- orthorhombic Ca$_2$Pt$_3$Sn$_5$ [Cmc2$_1$]: r2SCAN volume of the unit cell (Z = 4) 881.2 Å³
- trigonal ScZr$_4$B$_4$C$_3$ [P$\bar{3}$m1]: r2SCAN unit cell volume 140.3 Å³, number of formula units Z 1, volume per atom 11.69 Å³
- delta-tantalum(III) nitride [Fm$\bar{3}$m]: PBE unit cell volume (Z = 4) 86.13 Å³, volume per atom 10.77 Å³
- half-Heusler ZrCoSb [F$\bar{4}$3m]: LDA volume of the conventional unit cell 213.2 Å³, number of atoms in the cell 12
- hexagonal Ti$_3$Ta$_3$Mn$_6$Ge$_5$Si [P$\bar{6}$2m]: r2SCAN unit-cell volume (18 atoms) 268.6 Å³
- orthorhombic NbAg [Pmma]: r2SCAN unit cell volume (4 atoms) 69.36 Å³, volume per atom 17.34 Å³
- cubic TaTc [Pm$\bar{3}$m]: r2SCAN unit cell volume (Z = 1) 31.88 Å³
- ordered Hf$_{0.5}$Zr$_{0.5}$O$_2$ [P2$_1$]: PBEsol cell volume V 133.4 Å³, number of atoms in the cell 12
- cubic Na$_3$AgO [Pm$\bar{3}$m]: PBEsol unit-cell volume (Z = 1) 97.53 Å³
- orthorhombic ScAlGe [Cmcm]: r2SCAN volume of the conventional unit cell (12 atoms) 214.4 Å³
- monoclinic TaAsP [Cm]: PET-OMAD-S (machine-learned potential) cell volume V (Z = 4) 199.4 Å³
- MnCo2Fe9 [P4/mmm]: r2SCAN (remark: doubtful: it relaxed to a cell whose proportions differ from the given one's by over 8%) cell volume V 144.7 Å³, number of atoms in the cell 12